{"formula": "YScTa2O8", "sg": "P2", "xc": "SevenNet-l3i5+D3(BJ) (machine-learned potential)", "volume of the unit cell (12 atoms) [Å³]": 147.7}
{"formula": "MgTe", "sg": "F-43m", "xc": "PBEsol+D3(BJ)", "volume of the unit cell [Å³]": 262.3, "number of atoms in the cell": 8, "volume per atom [Å³]": 32.79}
{"formula": "C4H17B11", "sg": "P21/m", "xc": "r²SCAN+rVV10", "volume of the unit cell (64 atoms) [Å³]": 545.9}
{"formula": "Ba2NiIrO6", "sg": "P-6m2", "xc": "r²SCAN+U", "volume of the unit cell (Z = 8) [Å³]": 1067}
{"formula": "ordered Ta0.5Nb0.5C", "sg": "R-3m", "xc": "DFT (LDA)", "volume of the unit cell (hexagonal axes) [Å³]": 129.5, "number of atoms in the cell": 12, "volume per atom [Å³]": 10.80}
{"formula": "LaGaAl3", "sg": "I4mm", "xc": "DFT-r2SCAN", "volume of the unit cell [Å³]": 207.1, "number of formula units Z": 2}
{"formula": "Al2SnBr6", "sg": "R3", "xc": "rev-vdW-DF2", "volume of the unit cell (hexagonal axes, 27 atoms) [Å³]": 885.8, "volume per atom [Å³]": 32.81}
{"formula": "Zr4Cu3Ni5Sn4", "sg": "P-43m", "xc": "DFT-r2SCAN", "volume of the unit cell (Z = 1) [Å³]": 251.4}
{"formula": "C10H10S8", "sg": "P-1", "xc": "r²SCAN+rVV10", "volume of the unit cell [Å³]": 743.7, "number of formula units Z": 2, "volume per atom [Å³]": 13.28}
{"formula": "Fe5Ni4", "sg": "I4/mmm", "xc": "DFT-r2SCAN", "volume of the unit cell [Å³]": 203.0, "number of formula units Z": 2}
{"formula": "Y2CuN", "sg": "Cmcm", "xc": "DFT-r2SCAN", "volume of the unit cell (Z = 4) [Å³]": 287.0}
{"formula": "Mn6Cr9O20", "sg": "Cm", "xc": "r²SCAN+U", "volume of the unit cell [Å³]": 1515, "number of atoms in the cell": 140}
{"formula": "Li2PtH6", "sg": "Fm-3m", "xc": "DFT (LDA)", "volume of the unit cell (Z = 4) [Å³]": 277.8}
{"formula": "LiMg2AlO4", "sg": "Cmmm", "xc": "DFT-r2SCAN", "volume of the unit cell [Å³]": 139.2, "number of atoms in the cell": 16}
{"formula": "KPo4Te3", "sg": "Pm-3m", "xc": "DFT-PBEsol", "volume of the unit cell (Z = 1) [Å³]": 275.9, "volume per atom [Å³]": 34.49}
{"formula": "Tl2Hg3S4", "sg": "C2/c", "xc": "rVV10", "volume of the unit cell [Å³]": 973.4, "number of formula units Z": 4, "volume per atom [Å³]": 27.04}